First-principles data

| Formula | Space group | Theory | Reflectance (450 nm) [%] | Reflectance (550 nm) [%] | Reflectance (633 nm) [%] | Reflectance (650 nm) [%] |
|---|---|---|---|---|---|---|
| Sc6Zn23Si | Fm-3m, No. 225 | DFT (r2SCAN) | 53 | 55 | 60 | 59 |
| Ti4FeRh5 | P4/mmm, No. 123 | DFT (r2SCAN) | 51 | 48 | 48 | 48 |
| ScZr6Zn2 | C2/m, No. 12 | DFT (r2SCAN) | 56 | 56 | 59 | 59 |
| Ta5Cu | C2/m | DFT (r2SCAN) | 55 | 61 | 64 | 64 |